DFT results

CsErZnTe3 [Cmcm, #63] was studied in r2SCAN, where its unit cell volume equals 871.7 Å³ and its number of formula units Z equals 4.
Zr4InO2S [P-6m2, #187] was studied in PBEsol, where its unit cell volume equals 124.2 Å³ and its number of atoms in the cell equals 8.
Ca2IrRhGa [C2, #5] was studied in PET-MAD-S 1.6 (machine-learned potential), where its unit cell volume equals 203.6 Å³ and its number of formula units Z equals 2.
Within r2SCAN, Ag2Se [Cmcm] is found to have a unit cell volume of 274.9 Å³, a number of formula units Z of 4 and a volume per atom of 22.91 Å³.
K2Ga4O7 [P-31m] was studied in r2SCAN, where its unit cell volume equals 154.6 Å³ and its number of formula units Z equals 1.
Mg2SSe [R-3m] was studied in vdW-DF-cx, where its unit cell volume (hexagonal axes) equals 227.6 Å³ and its number of atoms in the cell equals 12.
beta-InSe [P63/mmc] was studied in LDA, where its unit cell volume equals 222.3 Å³, its number of formula units Z equals 4 and its volume per atom equals 27.79 Å³.
Within r2SCAN+SOC, ordered Ta2.5Nb0.5Ru [I4/mmm, #139] is found to have a unit cell volume of 268.6 Å³, a number of atoms in the cell of 16 and a volume per atom of 16.79 Å³.
ordered GaP0.4Sb0.6 [Imm2, #44] was studied in PET-OMat-S (machine-learned potential), where its unit cell volume equals 520.4 Å³, its number of atoms in the cell equals 20 and its volume per atom equals 26.02 Å³.
Within PBEsol, TlMgInI2Br4 [C2, #5] is found to have a unit cell volume (18 atoms) of 629.0 Å³ and a volume per atom of 34.95 Å³.
La2CuAl [Pmm2, #25] was studied in PBEsol, where its unit cell volume (4 atoms) equals 94.51 Å³.
Within PET-OMat-S (machine-learned potential), Al3AsSb2 [Cm, #8] is found to have a unit cell volume (24 atoms) of 668.6 Å³.